Computed values

PbSb₂Te₄ (R3̄m, no. 166), temperature: 300 by r2SCAN+rVV10 => lattice thermal conductivity along c at 300 K by the Boltzmann equation in r2SCAN 0.56 W/(m K)
CdZnGe2P4 (I-4), temperature: 300 by r2SCAN+rVV10 => lattice thermal conductivity along c at 300 K by the Boltzmann equation in r2SCAN 19.59 W/(m K)